Calculated properties

We ran DFT (r2SCAN) on Pt3Ge2Si2(001) surface (space group C2/m) (t_film = 5.0 Å) and found that its E_vac − EF is 4.81 eV.

When Ca3(BO3)As (space group P63/mmc) (for T = 300 K) is calculated with DFT (r2SCAN), the lattice component of thermal conductivity (κl) is 3.2 W/m·K, the κL (isotopically pure) is 3.2 W/m·K, the lattice thermal conductivity of a polycrystal with 100 nm grains is 2.5 W/m·K, the lattice thermal diffusivity (D_lat) is 1.7 mm²/s, the volumetric heat capacity at constant volume is 1.88 MJ/(m³ K) and the heat-capacity-weighted anharmonic phonon linewidth as a percentage of frequency is 2.6.

When conduction electrons in Sr2LaNbO6 (space group P21/c) is calculated with r²SCAN + SOC, the S (900 K, doping 1e+18 cm⁻³) is -751 μV K⁻¹, the S (900 K, doping 1e+19 cm⁻³) is -553 μV K⁻¹, the S (900 K, doping 1e+20 cm⁻³) is -359 μV K⁻¹ and the S (900 K, doping 1e+21 cm⁻³) is -180 μV K⁻¹.

We ran DFT (r2SCAN) on Ir2O3F (space group P2/m) and found that its mass density is 11.13 g/cm³, its signed distance to the hull of all other phases (positive above) is 150 meV/atom, its E_coh is 4.85 eV/atom and its N(EF) is 0.29 per eV per atom.